DFT results

Al2SiO in I-42d; HSE06+SOC; σ/τ (undoped, 300 K): 9.8 ×10¹⁸ per Ω m s; σ/τ (undoped, 600 K): 13 ×10¹⁸ per Ω m s; σ/τ (undoped, 900 K): 17 ×10¹⁸ per Ω m s
Li4Hg4In3 in P2/m; DFT (r2SCAN); unscreened plasma energy of the conduction electrons: 5.99 eV; minimum unscreened plasma energy over polarizations: 5.44 eV; energy of the lowest plasmon mode: 10.15 eV; LSPR quality factor −ε′/ε″ (λ = 633 nm): 1.3; α_s (opaque sample): 20 %; luminous transmittance of a 10 nm thick film: 23 %